Calculated properties

| Crystal | Space group | Functional | Result |
|---|---|---|---|
| VNaK₂S₄ | No. 31 | r2SCAN+rVV10 | cell volume V 452.3 Å³; number of formula units Z 2 |
| beta-tin | - | PET-OMAD-S (machine-learned potential) | cell volume V (4 atoms) 107.1 Å³; volume per atom 26.78 Å³ |
| Bi₂LaLi₂Na | No. 164 | r2SCAN | cell volume V (6 atoms) 156.5 Å³ |
| chalcopyrite silver gallium telluride | - | PBEsol | cell volume V 476.1 Å³; number of atoms in the cell 16 |
| SnCo₂Hf₂Te | No. 115 | r2SCAN+rVV10 | cell volume V (6 atoms) 108.8 Å³ |
| Sb2TiAlO6 | Pmm2 | PBE | cell volume V (10 atoms) 127.6 Å³ |
| Ag2CdPbTe4 | I-42m | r2SCAN | cell volume V (Z = 2) 557.1 Å³ |
| Pb2Si6CGe7 | P3m1 | PBEsol | cell volume V (Z = 1) 349.5 Å³ |
| STO | No. 160 | r2SCAN | cell volume V (hexagonal axes, Z = 3) 179.9 Å³ |
| RbKBi2O6 | Fm-3m | r2SCAN | cell volume V 602.0 Å³; number of atoms in the cell 40 |
| full-Heusler InTiNi₂ | - | PBE | cell volume V (16 atoms) 230.2 Å³ |
| MgPb2SSe2 | P-3m1 | MS1 | cell volume V 153.2 Å³; number of atoms in the cell 6; volume per atom 25.54 Å³ |
| Zr₂CeN₄ | No. 62 | r2SCAN | cell volume V (Z = 4) 371.6 Å³ |
| CuIrO₄ | No. 65 | r2SCAN | cell volume V 122.8 Å³; number of formula units Z 2; volume per atom 10.23 Å³ |
| GaIr | No. 194 | optB88-vdW | cell volume V (Z = 2) 66.37 Å³; volume per atom 16.59 Å³ |
| ZrNb2C2 | R-3m | vdW-DF-cx | cell volume V (hexagonal axes, Z = 3) 201.8 Å³; volume per atom 13.45 Å³ |
| Zn₄Al₆Sr | No. 187 | r2SCAN | cell volume V (Z = 1) 196.1 Å³ |
| copper(I) bromide-IV | No. 129 | PET-OMat-S+D3(BJ) (machine-learned potential) | cell volume V (Z = 2) 82.01 Å³ |
| SmRbSe₂ | No. 166 | r2SCAN+rVV10 | cell volume V (hexagonal axes, Z = 3) 377.9 Å³ |
| Pd₅Mn₃ | No. 10 | MACE-MPA-0 (machine-learned potential) | cell volume V (8 atoms) 122.9 Å³; volume per atom 15.36 Å³ |
| ZnBa₂Si | No. 194 | r2SCAN | cell volume V 299.2 Å³; number of formula units Z 2 |
| Ba2Mg2Te3Se | Pm | PBEsol | cell volume V 250.0 Å³; number of formula units Z 1 |
| anti-ThCr2Si2-type BiLa₂O₂ | - | vdW-DF | cell volume V 250.6 Å³; number of formula units Z 2 |
| Hg₂ZnSeTe₂ | No. 156 | PET-OMat-S (machine-learned potential) | cell volume V (Z = 1) 194.4 Å³ |